DFT results

monoclinic Li2PbNpSe4 [P2/m]; r2SCAN; calculated direct gap E_g^dir: 0.66 eV; calculated energy gap including spin-orbit interaction: 0.47 eV
orthorhombic AgAuF3 [Pmmn]; HSE06; calculated direct gap E_g^dir: 2.08 eV
tetragonal ZnTa2O6 (zinc tantalate) [P42/mnm]; HSE06; calculated direct gap E_g^dir: 4.51 eV; calculated energy gap including spin-orbit interaction: 4.52 eV; calculated smallest direct gap including spin–orbit coupling (SOC): 4.52 eV [lab value: ZnTa2O6 (Pbcn): band gap = 4.36 eV]
rhombohedral LuAl(BO3)2 [R-3]; HSE06; calculated direct gap E_g^dir: 7.89 eV; density: 5.58 g/cm3; decomposition energy (negative if stable): 16 meV per atom
Sc2I3Br [C2/m]; HSE06; calculated direct gap E_g^dir: 0.58 eV; calculated energy gap including spin-orbit interaction: 0.36 eV
trigonal RbPbLaBr6 [P-31c]; r2SCAN+rVV10; calculated direct gap E_g^dir: 4.10 eV; calculated energy gap including spin-orbit interaction: 3.67 eV
rhombohedral ordered Cd0.8Zn0.2Te [R3m]; HSE06+D3; calculated direct gap E_g^dir: 1.68 eV; density: 5.94 g/cm3; decomposition energy (negative if stable): 13 meV per atom [lab value: Cd0.8Zn0.2Te (alloy, F-43m): optical gap = 1.57 eV (300 K, transmission cut-on energy, optical transmission)]
AgVF5 [C2/c]; r2SCAN+U; calculated direct gap E_g^dir: 0.97 eV
SrLa2Se4 [I-42d]; HSE06; calculated direct gap E_g^dir: 2.65 eV; density: 5.94 g/cm3; decomposition energy (negative if stable): -5 meV per atom
SrGaAlTe4 [P4/nbm]; HSE06; calculated direct gap E_g^dir: 1.56 eV
rhombohedral Sr3MgPdO6 [R-3c]; GW (G0W0@r2SCAN); calculated direct gap E_g^dir: 4.44 eV; quasi-particle pole strength at the valence band top: 0.75; Z_CBM: 0.76; calculated energy gap including spin-orbit interaction: 4.42 eV; calculated smallest direct gap including spin–orbit coupling (SOC): 4.42 eV
TbTiVN4 [Pnma]; r2SCAN (remark: 4f levels left out); calculated direct gap E_g^dir: 1.50 eV